With r2SCAN+rVV10, we obtain for orthorhombic Sr$_2$PdO$_3$ (001) deposited on tetragonal Th$_2$N$_2$Te (103) an interface separation energy of 0.902 J m-2, a smallest cross-interface atomic separation of 2.45 angstrom and an interfacial dipole energy of -1.90 eV.
Calculations on Ni$_{12}$Ho$_2$P$_7$ [#174] with r2SCAN yield an interband contribution to ε$_2$ at 3 eV of 11 and an interband contribution to ε$_2$ at 5 eV of 7.1.
Calculations on NiPt$_2$Fe [#123] with optPBE-vdW (remark: without LO-TO splitting) yield an ω$_{max}$(Γ) of 216 1/cm.
With r2SCAN+rVV10 with HSE06 band edges, we obtain for a hexagonal TaSi$_2$ (10$\bar{1}$1)/rhombohedral Sr$_2$NI (11$\bar{2}$0) stack, fit 3 (remark: this method failed a lab check: a barrier's change between two metals on one substrate) a Φ$_{Bn}$ of 1.01 eV and a Φ$_{Bp}$ of 1.79 eV.
Calculations on C$_{11}$H$_{11}$IN$_4$O [#2] with r2SCAN+rVV10 yield an electron effective mass for density of states calculations of 7.2 mₑ, an effective DOS N$_c$ (T = 300 K) of 4.8e+20 per cm³, an energy offset of the second conduction band from the first of 0.01 eV, a valence-band density-of-states effective mass of 20 mₑ, a N$_V$ (300 K) of 2.2e+21 per cm³ and an energy separation ΔE to the next valence band of 0.14 eV.
With r2SCAN+rVV10, we obtain for P42/mnm GeO2(100) on I4/mmm Rb2HgO2(001) an interface separation energy of 0.37 J m-2, a smallest cross-interface atomic separation of 3.07 angstrom and an interfacial dipole energy of 2.63 eV.
Calculations on Au3GeP7 [P21/m] with r2SCAN with spin–orbit coupling (remark: The undoped crystal's own electrons and holes change the coefficient by 10 μV/K or more up to 10²⁰ per cm³ at 300 K, up to 10²¹ at 600 K and up to 10²¹ at 900 K, and the second set's often at heavier doping and lower temperature too. Those values hang on the overlap, and on giving electrons and holes the same relaxation time. r2SCAN can close a real gap. HSE06 gives these bands no gap) yield an intrinsic Seebeck coefficient at room temperature of 10 μV/K, an intrinsic Seebeck coefficient at 600 K of 8 μV/K and an intrinsic Seebeck coefficient at 900 K of 4 μV/K.
With r2SCAN, we obtain for Al$_2$Pd$_8$S [#12] a mean Bader basin volume V$_{Bader}$ of Pd of 17.2 Å³, a mean Bader basin volume V$_{Bader}$ of Al of 5.9 Å³ and a mean Bader basin volume V$_{Bader}$ of S of 13.6 Å³.
Calculations on P4/mmm NbRu(101) on Fd-3m Si(110) with r2SCAN+rVV10 (remark: this method failed a lab check: work of separation) yield an interface separation energy of 3.76 J m-2.
Calculations on Ca2ZnMoO6 [P21/c] with r2SCAN yield a bulk modulus of 155 GPa.
Calculations on Zr32N43 [C2/m] with r2SCAN (remark: the magnetic order is undecided) yield a magnetic moment of 0.01 μ_B/atom.
Calculations on B$_4$O$_3$N$_2$ [#8] with r2SCAN+rVV10 yield a D$_{calc}$ of 2.36 g cm⁻³, a decomposition energy ΔE$_d$ (compound minus competing phases) of 47 meV atom⁻¹ and a cohesive energy per atom of 6.83 eV per atom.
With r2SCAN, we obtain for Ag$_4$ZrY [#123] an Y 4d PDOS at E$_F$ (states/eV/Y atom) of 0.43, a Zr 4d PDOS at E$_F$ (states/eV/Zr atom) of 0.70 and an Ag 4d PDOS at E$_F$ (states/eV/Ag atom) of 0.025.
With BEEF-vdW, we obtain for the SnAgBa(100) surface [#129] (12.2 Å film) a vacuum work function of 3.26 eV.
Calculations on MnZr$_{10}$Sb$_5$ [#97] with r2SCAN yield a volume of 21.8 Å³ per atom.
Calculations on interstitial gallium (Ga$_{\mathrm{i}}$) in zinc blende CdS with r2SCAN, against HSE06's band edges yield a deepest defect energy level (above the VBM or below the CBM, whichever is closer) of 0.80 eV.
With the study of a defect (r2SCAN+rVV10, against HSE06's band edges), we obtain for phosphorus incorporated on the sulfur sublattice (P$_{\mathrm{S}}$) in Be$_2$Zn$_2$HgS$_5$ [#36] a defect formation energy (DFE) with E$_F$ at the center of the band gap, under defect-favoring growth conditions of 1.12 eV.
Calculations on V$_2$FeAg$_3$O$_8$ [#15] (at 300 K) with r2SCAN+U yield a lattice thermal conductivity of 0.95 W/m-K, a κ$_L$ (isotopically pure) of 0.95 W/m-K, a lattice contribution to the thermal conductivity with 100 nm grains of 0.92 W/m-K, a phonon thermal diffusivity of 0.37 mm²/s, a C$_V$ per unit volume of 2.55 MJ/(m³ K) and a heat-capacity-weighted anharmonic linewidth (% of frequency) of 6.1.
With r2SCAN, we obtain for TiSc$_4$As$_5$ [#87] a volume of 19.8 Å³ per atom.
With r2SCAN, we obtain for the (111) surface of Ca2Ir5B4 [Fmmm] (ending in Ca over B) a vacuum work function of 3.33 eV.
With r2SCAN with HSE06 band edges, we obtain for a Ga contact on InGaP$_2$ (110) (remark: this method failed a lab check: a barrier's change between two contacts on one III–V crystal; this method failed a lab check: a barrier's change between two nitrides or other such compounds on Si or Ge) a Φ$_{Bn}$ of 0.99 eV and a Φ$_{Bp}$ of 0.75 eV.
Calculations on free holes in In$_2$AgAsS$_2$ [#119] with HSE06 with spin–orbit coupling yield a Seebeck coefficient α for a doping density of 1e+18/cm³ at 900 K of 428 μV/K, a Seebeck coefficient α for a doping density of 1e+19/cm³ at 900 K of 485 μV/K, a Seebeck coefficient α for a doping density of 1e+20/cm³ at 900 K of 296 μV/K and a Seebeck coefficient α for a doping density of 1e+21/cm³ at 900 K of 132 μV/K.
With r2SCAN, we obtain for HfGeS [#129] a G-modulus of 89.5 GPa, an E of 220 GPa, a transverse contraction ratio of 0.23, a D$_{calc}$ of 9.02 g cm⁻³, a bulk modulus of 133 GPa and a universal elastic anisotropy index of 0.08. When it is measured, the density is 9.09 g/cm³ (tetragonal, X-ray density).
Calculations on MoBi$_2$O$_6$ [#64] with HSE06 yield a calculated electronic band gap of 0.98 eV. In experiments on MoBi2O6 (Pca21), the band gap is 2.7 eV (approximate value).
With r2SCAN+rVV10, we obtain for C$_2$H$_3$CuO$_2$ [#11] an electron occupation of the 2p subshell per oxygen atom of 4.7 and a VBM-referenced center of mass of the occupied O 2p partial DOS of -6.25 eV.
With r2SCAN, we obtain for RuCr$_2$C [#160] (remark: The state that began with all its spins parallel has moments of quite other sizes and reversed spins on Cr2, and lies 22 meV per spin above this order in r2SCAN, which is far less than spins in those directions do in the model. So its spins don't follow the model, and none of these values can be relied on) a Weiss constant θ of -225 K.
Calculations on Y2OTe2 [C2/m] with r2SCAN+rVV10 yield a mean Bader charge on yttrium atoms of 1.97 e, a mean Bader charge on oxygen atoms of -1.45 e and a mean Bader charge on tellurium atoms of -1.24 e.
Calculations on the SnS(001) surface [#129] (17.2 Å film) with optB86b-vdW yield a calculated electronic band gap of 0.80 eV. As measured, bulk SnS (phase not stated) has a band gap of 1.1 eV (indirect, bulk).
Calculations on LaY2C6 [C2/m] with r2SCAN yield a density of states at the Fermi level of 0.28 per eV per atom.
Calculations on the Ta 4f core level of CuAl2-type Ta2Ni [I4/mcm] (reference: tantalum, in space group 229) with r2SCAN yield a Fermi-level-referenced binding energy (BE) of 22.25 eV, a BE shift of 0.65 eV, a core-level shift excluding final-state screening of 0.63 eV and a screening correction to the initial-state core-level shift of 0.02 eV.
With HSE03, we obtain for Sn$_3$CdSe$_4$ [#123] a bulk modulus of 53 GPa.
Calculations on Ta$_2$SrBa$_2$O$_5$N$_2$ [#139] with r2SCAN yield an enthalpy of formation of -2.64 eV per atom.